In2TeSe in R3m by LDA -> unit cell volume (hexagonal axes) 374.5 Å³, number of atoms in the cell 12
Ni3Zn2Ga in P4/mmm by PBE -> cell volume (Z = 1) 73.37 Å³
PtCu in P4mm by r²SCAN -> unit cell volume (Z = 3) 80.53 Å³
CuIn2AsSe2 in I-4m2 by HSE06 -> unit cell volume (Z = 2) 312.6 Å³
Ag2HgGeSe2Te2 in Fmm2 by LDA -> cell volume V 893.0 Å³, number of atoms in the cell 32
NaRhTe2 in R3m by PBEsol -> unit-cell volume (hexagonal axes) 302.3 Å³, number of atoms in the cell 12
KB3O5 in P21/c by HSE06 -> unit cell volume (Z = 12) 1327 Å³
PtZn2Al in P63/mmc by HSE06 -> conventional cell volume 125.2 Å³, number of formula units Z 2
TiMoSi4 in P4/mmm by PBEsol -> volume of the unit cell 81.30 Å³, number of formula units Z 1
Hg2GeSe4 in I-4 by r2SCAN+rVV10 -> cell volume (14 atoms) 369.6 Å³
InGaSb2 in P4/nmm by PBEsol -> unit-cell volume 200.3 Å³, number of atoms in the cell 8
CaPbHf2O6 in Imm2 by SevenNet-l3i5 (machine-learned potential) -> unit cell volume (20 atoms) 272.8 Å³, volume per atom 13.64 Å³
BAl3P3As in Pmm2 by PET-OMat-S (machine-learned potential) -> volume of the conventional unit cell 151.8 Å³, number of formula units Z 1
NaTlF4 in P4/mmm by r2SCAN+rVV10 -> volume of the unit cell 76.20 Å³, number of formula units Z 1
Mn2Cr3O10 in P42/mnm by r2SCAN+U -> cell volume (Z = 2) 281.1 Å³
Ga4P2AsSb in Pm by PBE -> unit cell volume 190.3 Å³, number of formula units Z 1
Mn4RuPd3 in I4/mmm by r²SCAN -> volume of the unit cell (Z = 2) 230.7 Å³
Cd4SeTe3 in Pm by Stillinger-Weber (force field) -> cell volume V 258.5 Å³, number of formula units Z 1
AgPd(IO3)3 in P-1 by HSE06 (remark: it relaxed far from the starting structure) -> conventional cell volume (Z = 2) 469.6 Å³
Pt8Ge3Si5 in Pm by PET-MAD-S 1.6 (machine-learned potential) -> cell volume V 250.0 Å³, number of atoms in the cell 16
Ru6Ge2Si in P-62m by HSE06 -> unit-cell volume 119.6 Å³, number of formula units Z 1, volume per atom 13.29 Å³
Ta3NbRu3Co in Amm2 by r²SCAN -> unit cell volume 246.5 Å³, number of formula units Z 2
BeB2N2 in R-3m by r²SCAN -> cell volume (hexagonal axes, 15 atoms) 91.65 Å³, volume per atom 6.110 Å³
CrZn in P4/nmm by HSE06 -> unit cell volume (Z = 2) 51.28 Å³